Simulation summary

| crystal | space group | case | functional | remark | result |
|---|---|---|---|---|---|
| La$_{2}$NiZrO$_{6}$ | R$\bar{3}$, #148 | - | HSEsol | not the ground state | magnetic moment 0.20 μ_B/atom |
| Hf2NbPd | P4/mmm | - | DFT (r2SCAN) | - | DOS(E$_{F}$) (with SOC) 0.82 per eV per atom |
| IrF$_{5}$ | C2/c, #15 | (510) facet, F termination above half a layer of F, half a layer of F, F, 2 Ir and 4 F, from the bulk band edges | r2SCAN+rVV10 | - | surface electron affinity 8.23 eV |
| ZrCuZn | P$\bar{6}$2m, #189 | - | DFT (r2SCAN) | metallic, and in good metals electrons carry most of the heat | Pugh's ratio B/G 2.20; longitudinal wave speed c$_{L}$ 5.25 km/s; shear wave velocity 2.79 km/s; Debye sound velocity v$_{D}$ 3.12 km/s; Debye temperature T$_{D}$ 368 K; minimum lattice contribution to the thermal conductivity 0.95 W/m·K |
| ZrPdAu$_{4}$ | C2/m, #12 | - | DFT (r2SCAN) | - | spectral position of the reflectivity minimum 520 nm; reflectance at the dip 48 % |
| Y$_{2}$MgZn$_{3}$Ga$_{4}$ | P$\bar{4}$m2, #115 | - | DFT (r2SCAN) | - | Re(ε) at 633 nm -3.4; optical dielectric constant (imaginary part, 633 nm) 27 |
| SrGeH$_{6}$ | R$\bar{3}$m, #166 | - | hybrid DFT (HSE06) | - | calculated E$_{g}$ 1.48 eV |
| K$_{2}$CdZnF$_{6}$ | Fm$\bar{3}$m, #225 | - | hybrid DFT (HSE06) | doubtful | directional harmonic mean hole mass ⟨1/m$_{h}$*⟩⁻¹ 1.009 m0 |
| AgAlTeSe | Cc, #9 | - | r2SCAN+rVV10 | - | ΔE$_{hull}$ 25 meV per atom; atomization energy per atom 3.57 eV atom⁻¹; density ρ 5.22 g/cm³; formation energy with SOC -0.537 eV atom⁻¹ |
| Na2PtIr2Se6 | C2/m | - | DFT (r2SCAN) | - | main component V$_{zz}$ of the EFG tensor at Na -0.132 ×10²¹ V/m²; (V$_{xx}$ − V$_{yy}$)/V$_{zz}$ at the Na site 0.38; magnitude of the Na quadrupole coupling constant 0.332 MHz; highest ν$_{NQR}$(Na) 0.170 MHz |
| Ca$_{3}$AgAl$_{3}$Sn$_{2}$ | P$\bar{6}$2m, #189 | - | DFT (r2SCAN) | - | DOS(E$_{F}$) (with SOC) 0.22 per eV per atom |
| FrAmF$_{6}$ | R$\bar{3}$, #148 | - | DFT (r2SCAN) | - | electron DOS effective mass 18 m0; N$_{c}$ at room temperature 1.9e+21 cm^-3; E(next same-spin CB) − E(lowest CB) 0.13 eV; spin splitting between the conduction band edges 1.59 eV; hole density-of-states effective mass 43 m0; effective valence band density of states (300 K) 7.1e+21 cm^-3 |